{"compound": "LiMnFeF6", "space_group": "P321", "method": "r2SCAN+U", "magnetic moment [μB per formula unit]": 0.00}